DFT results

| Crystal | Symmetry | Functional | Remark | Result |
|---|---|---|---|---|
| TeO (tellurium(II) oxide) | P4₂/mmc, #131 | HSE06 hybrid DFT | - | magnetic moment 0.00 μB/formula unit |
| B1 Li1 Rh6 | R-3, #148 | r2SCAN meta-GGA | - | net magnetic moment 0.00 μB per formula unit |
| Cu1 O7 Y4 | C2/m, #12 | r2SCAN meta-GGA | - | M_tot 0.00 μB per formula unit |
| Mg1 Tm1 | Pm-3m, #221 | rev-vdW-DF2+U | other calculations of this phase find no net moment | magnetic moment 1.29 μB per formula unit |
| FeV2O5 | Cmcm | r2SCAN meta-GGA | other calculations of this phase find no net moment | magnetic moment 6.34 μB/formula unit |
| Lu4 Mg1 Ni1 | F-43m, #216 | r2SCAN meta-GGA | - | net magnetic moment per f.u. 0.00 Bohr magnetons |
| Al1 As2 Ga1 Si2 | P3m1, #156 | r2SCAN meta-GGA | - | total spin moment 0.00 μB per formula unit |
| As18 S18 Sc1 Ta27 | Cm, #8 | r2SCAN meta-GGA | - | total spin moment 0.00 μB/formula unit |
| Cs1 Ir1 P1 | P4/nmm, #129 | r2SCAN+rVV10 | - | magnetic moment 0.25 μB/formula unit |
| Al6 In2 Mn1 | P-62c, #190 | DFT (PBEsol) | another spin order may be lower | total magnetic moment per formula unit 2.67 μB |
| CsCl-type ZrIr | - | HSE06 hybrid DFT | - | net magnetic moment per f.u. 0.3 Bohr magnetons |
| CoSb₂O₆ (cobalt(II) antimonate) | P-31m, #162 | HLE16 | not the ground state | magnetic moment 3.00 μB/formula unit |
| Ca3B2N4 | Cmce | r2SCAN meta-GGA | - | total magnetic moment 0.00 μB per formula unit |
| Cl1 Mn2 Sb1 | P-6m2, #187 | DFT-LDA | - | M_tot 0.00 μB per formula unit |
| Mg7 Mo12 O32 Rb2 | P-3m1, #164 | r2SCAN meta-GGA | - | net magnetic moment 0.00 μB per formula unit |
| Cs1 Dy3 Se5 | Pnma, #62 | r2SCAN+rVV10 | 4f moments left out | total magnetic moment per formula unit 0.00 μB |